According to r2SCAN meta-GGA, NaScGeS4 in C2/m (gap: G0W0, wavelength: 589, thickness: 500) has a calculated Kane energy parameter of the lowest vertical band-to-band transition of 0.02 eV.

At the r2SCAN + spin-orbit coupling level, holes in ZnAlF5 in Immm (remark: The holes are so heavy that they may hop rather than move in bands, which the calculation assumes) shows a Seebeck coefficient α for a doping density of 1e+18/cm³ at 600 K of 835 μV/K, a Seebeck coefficient α for a doping density of 1e+19/cm³ at 600 K of 637 μV/K, a Seebeck coefficient α for a doping density of 1e+20/cm³ at 600 K of 439 μV/K and a Seebeck coefficient α for a doping density of 1e+21/cm³ at 600 K of 242 μV/K.

At the r2SCAN meta-GGA level, Y6RhAl2 in P-62m shows a shear modulus μ of 25.7 GPa, an E of 67.1 GPa, a Poisson ratio (ν) of 0.31, a calculated density of 4.74 g/cm³, a bulk modulus of 57.4 GPa and an elastic anisotropy index Aᵁ of 0.37.

At the r2SCAN + spin-orbit coupling level, Y2GeTaN5 in Cmc21 (remark: The undoped crystal's own electrons and holes change the coefficient by 10 μV/K or more up to 10¹⁸ per cm³ at 600 K and up to 10¹⁹ at 900 K, and the second set's often at heavier doping and lower temperature too. Those values, of which some even have their sign reversed, hang on the gap, and on giving electrons and holes the same relaxation time. r2SCAN usually makes a gap too narrow. HSE06 gives these bands a gap of 1.14 eV) shows an undoped conductivity σ along lattice vector c divided by scattering time τ at room temperature of 7.1e-06 ×10¹⁸ per Ω m s, an undoped conductivity σ along lattice vector c divided by scattering time τ at 600 K of 0.0083 ×10¹⁸ per Ω m s and an undoped conductivity σ along lattice vector c divided by scattering time τ at 900 K of 0.11 ×10¹⁸ per Ω m s.

At the r2SCAN shifted to the HSE06 gap level, fergusonite TbNbO4 shows a n(0) of 2.10, a high-frequency dielectric constant of 4.40, an index of refraction n for 589 nm light of 2.14, a static electronic birefringence of 0.107, a Δn(589 nm) of 0.117 and an Abbe number of 37.

According to r2SCAN meta-GGA, HgIn4As4Se in R3m (keeping the HgIn4As4S lattice) has a wavenumber of the lowest-lying optical phonon at the Brillouin zone centre (negative if imaginary) of 19.55 1/cm.

According to r2SCAN+rVV10, 4Ha-NbSe2 has a volume scaling exponent of the magnetic moment of 0.83 and a bulk modulus of 34.7 GPa. Experimentally, NbSe2 (P63/mmc) has a bulk modulus of 41 GPa.

At the r2SCAN meta-GGA level, Dy5S7 in C2/m shows an elastic constant C44 of 27.9 GPa, an elastic constant C55 of 42.3 GPa, an elastic constant C66 of 60.1 GPa, an elastic constant C15 of -6.5 GPa, an elastic constant C25 of -2.4 GPa and an elastic constant C35 of 1.0 GPa.